Q: What does HSE06+D3 give for the zirconium bromide ZrBr2 [P6_3/mmc, hexagonal]?
A: The calculated min. direct gap is 1.90 eV, the density ρ is 5.94 g/cm3 and the decomposition energy ΔE_d (compound minus competing phases) is -88 meV/atom.
Experiment gives ZrBr2 (phase not stated) a density of 5 g/cm³.

Q: What does r²SCAN+SOC give for electrons in Te2O3F2 [P-1]?
A: The Seebeck coefficient at 600 K and a carrier concentration of 1e+18 cm⁻³ is -674 μV/K, the Seebeck coefficient at 600 K and a carrier concentration of 1e+19 cm⁻³ is -476 μV/K, the Seebeck coefficient at 600 K and a carrier concentration of 1e+20 cm⁻³ is -283 μV/K and the Seebeck coefficient at 600 K and a carrier concentration of 1e+21 cm⁻³ is -116 μV/K.

Task: estimate the DFT (r2SCAN) result for Pd4GeAs [Pnma].
Answer: product of resistivity and electron mean free path along the least favourable axis 25.9 ×10⁻¹⁶ Ω m²

Task: estimate the DFT (r2SCAN) result for the chromium silicide Cr3Si4 [I4/mmm, tetragonal].
Answer: chromium 3d occupation number per atom 5.5, band center ε_3d − E_F of occupied Cr states -2.31 eV, silicon 3p occupation number per atom 2.7 and band center ε_3p − E_F of occupied Si states -5.08 eV